K1 Te2 Y1 (R-3m) | r2SCANh | total magnetic moment: 0.00 μB/formula unit
B2 ScIr (Pm-3m) | SCAN | total magnetic moment: 0.00 μB/formula unit
Cu3O4 (P21/c) | r2SCAN+rVV10 | net moment per formula unit: 0.80 μB
Al1 Mn1 O5 Si1 (Pnnm) | DFT-r2SCAN | magnetic moment per formula unit: 0.00 μB
Cu3FeO3 (Amm2) | r2SCAN+U | total magnetic moment: 0.00 μB/formula unit
Gd2Ni8SiGe (Immm) | SOGGA (remark: another spin order may be lower) | magnetic moment: 14.17 μB per formula unit
Co6 Ni1 Pt1 (P-6m2) | DFT-PBEsol | net magnetic moment: 10.87 μB per formula unit
Bi1 Hf1 O6 Sb1 (P312) | DFT-r2SCAN | net moment per formula unit: 0.00 μB
Ni1 Pt4 Te8 (P3m1) | r2SCAN+rVV10 | net magnetic moment: 0.00 μB per formula unit
Ca2Ga7Ge (P4mm) | DFT-r2SCAN | magnetic moment: 0.00 μB per formula unit
C6 N6 O3 (P2₁2₁2₁) | r2SCAN+rVV10 | magnetic moment: 0.00 μB per formula unit
anti-Ruddlesden-Popper Sr4Sb2O (I4/mmm) | DFT-PBE | total spin moment: 0.00 μB per formula unit
Ge1 Te2 (P6₃/mmc) | r2SCAN+D4 | magnetic moment: 0.00 μB per formula unit
MgRhAs (F-43m) | DFT-r2SCAN | magnetic moment per formula unit: 0.00 μB
Cs1 F2 Nb1 O2 (Amm2) | DFT-r2SCAN | magnetic moment per formula unit: 0.00 μB
P1 Se3 Y1 (P6₃/m) | r2SCAN+rVV10 | magnetic moment per formula unit: 0.00 μB
Bi1 Nb1 Ti2 (P4/mmm) | DFT-r2SCAN | total magnetic moment per formula unit: 0.00 μB
hexagonal ZrO (P-62m) | DFT-r2SCAN | total magnetic moment: 0.00 μB per formula unit
Fe3 Ir1 Ru5 (Imm2) | DFT-PBEsol (remark: another spin order may be lower) | net moment: 5.03 μB/formula unit
Al1 Cu1 Mg2 Se4 (I-42m) | r2SCANh | total magnetic moment per formula unit: 0.00 Bohr magnetons
RhPd3 (Pmmn) | HSE12s (remark: another spin order may be lower) | magnetic moment per formula unit: 2.96 μB
hexagonal ErInO₃ | DFT-r2SCAN (remark: 4f moments left out) | total magnetic moment per formula unit: 0.00 μB
Eu2 Pd7 Sn9 Sr2 (P-4m2) | PBE+U (remark: another spin order may be lower) | net magnetic moment: 14.18 μB/formula unit
C2 Sc5 (R-3m) | DFT-r2SCAN (remark: the magnetic order is undecided) | magnetic moment per formula unit: 0.00 μB
B1 F4 Sb1 Zn2 (P2₁2₁2₁) | r2SCAN+rVV10 | magnetic moment: 0.00 μB per formula unit
B2 Mn2 Sc1 (I4/mmm) | DFT-r2SCAN | magnetic moment per formula unit: 0.00 μB
Fe5Ga3 (Cmmm) | revTPSS | total spin moment per formula unit: 10.55 μB
Co1 F6 Y1 (R-3) | DFT-r2SCAN (remark: another spin order may be lower) | magnetic moment: 4.0 μB/formula unit
Fe8C (I4/mmm) | DFT-r2SCAN | magnetic moment per formula unit: 20.14 μB
B2 Ba1 H1 Rh2 (I4/mmm) | DFT-r2SCAN | net magnetic moment: 0.00 μB/formula unit
Mg2 O9 V4 (C2/c) | DFT-r2SCAN | magnetic moment: 6.0 μB/formula unit
Cu2 Ge2 O5 (R-3m) | DFT-r2SCAN (remark: the magnetic order is undecided) | total magnetic moment per formula unit: 0.52 Bohr magnetons